Calculated properties

monoclinic S5I2O18 [C2/c]
functional: r2SCAN+rVV10
calculated smallest valence-to-conduction band separation at the same k-point: 3.32 eV
calculated band gap with SOC: 3.26 eV

LiGaI3 [P21/m]
functional: DFT-HSE06
calculated smallest valence-to-conduction band separation at the same k-point: 3.31 eV
calculated band gap with SOC: 3.10 eV
calculated lowest direct energy gap with spin–orbit effects: 3.20 eV

triclinic Tl2Zn(H2P2O7)2·2H2O [P-1]
functional: DFT-HSE06
calculated smallest valence-to-conduction band separation at the same k-point: 6.43 eV
calculated band gap with SOC: 6.07 eV
calculated lowest direct energy gap with spin–orbit effects: 6.12 eV

tetragonal Cs2CrCl4 [I4/mmm]
functional: DFT-HSE06
calculated smallest valence-to-conduction band separation at the same k-point: 2.19 eV

trigonal BaSr2O3 [P-3m1]
functional: GW (G0W0 from r2SCAN)
calculated smallest valence-to-conduction band separation at the same k-point: 4.84 eV
QP weight at the VBM: 0.75
QP weight at the CBM: 0.84
calculated band gap with SOC: 4.81 eV
calculated lowest direct energy gap with spin–orbit effects: 4.81 eV

tetragonal AlPaCl8 [I-4]
functional: DFT-HSE06
calculated smallest valence-to-conduction band separation at the same k-point: 4.02 eV

Cu3PSe3S [Cm]
functional: DFT-HSE06
calculated smallest valence-to-conduction band separation at the same k-point: 1.26 eV
calculated band gap with SOC: 1.10 eV

monoclinic Na2CaHfS4 [P2/m]
functional: DFT-HSE06
calculated smallest valence-to-conduction band separation at the same k-point: 2.19 eV
calculated band gap with SOC: 2.18 eV
calculated lowest direct energy gap with spin–orbit effects: 2.18 eV